DFT results

Calculations on SbAs3S2Se4 [Cm] with rVV10 (remark: doubtful: the cell and its end members may not have kept one structure) yield a ΔE_mix vs. R-3m Sb2SSe2 and R-3m As2SSe2 of 8.360 meV per atom.
Calculations on Ho2ZnS4 (holmium zinc sulfide) [Pnma] with r2SCAN yield a mean Bader effective charge QB of Ho of 2.01 e, a mean Bader effective charge QB of Zn of 0.95 e and a mean Bader effective charge QB of S of -1.24 e.
With r2SCAN, we obtain for an isolated Al solute atom in tetragonal Mo5Si3 [I4/mcm] (remark: it replaces Si; with a chemical potential of -0.75 eV for the replaced atom) an enthalpy of solution from the pure element of -0.23 eV.
With r2SCAN, we obtain for Ba2Rh2Cu intermetallic [Immm] an electric field gradient Vzz at Ba of -7.90 ×10²¹ V/m², an asymmetry parameter of the electric field gradient at Ba of 0.44, a magnitude of e²qQ/h at the Ba site of 45.1 MHz, a highest-frequency Ba NQR line of 23.2 MHz, an electric field gradient Vzz at Rh of -5.46 ×10²¹ V/m² and an asymmetry parameter of the electric field gradient at Rh of 0.18.
Calculations on sillimanite-type LiZnSO4F with r2SCAN yield an average phonon frequency of the Li atoms of 321 cm⁻¹, an average phonon frequency of the Zn atoms of 176 cm⁻¹, an average phonon frequency of the S atoms of 695 cm⁻¹, an average phonon frequency of the O atoms of 516 cm⁻¹ and an average phonon frequency of the F atoms of 282 cm⁻¹.
Calculations on Li5MnPt6 intermetallic [Immm] (same cell size and shape as Mg5MnPt6) with PBEsol yield a net spin moment of 0.33 μB/atom.
Calculations on Co2O5P [I4_1/amd] with r2SCAN yield a cell volume per atom of 10.7 Å3/atom.
With r2SCAN, we obtain for BaAg12 intermetallic [I4/mmm] a minimum Ag–Ag interatomic distance of 2.77 Å and a minimum Ba–Ag interatomic distance of 3.43 Å.
With PBEsol, we obtain for AlAsO4 [P3121] (remark: without LO-TO splitting) a highest Γ-point phonon frequency of 992 cm⁻¹.
Calculations on a F_i center in amorphous O0.6667Ti0.3333 (avg. over sites, EF = 0 at the VBM, F2 molecule reference) with HSE06 (remark: this method failed its lab check; a learned potential made the glass; the carrier often lies away from the defect) yield an E_form for charge state 0 of -0.72 eV.
Calculations on InTi4N5 [P-3m1] with r2SCAN yield a ρ of 5.55 g/cm³, an energy relative to competing phases of 50 meV per atom, an E_coh per atom of 6.06 eV per atom and a DOS at EF of 0.24 per eV per atom.
Calculations on SnMg2S2Te [I4/mmm] with rMS-RPBEl yield a cell volume per atom of 23.9 Å3/atom.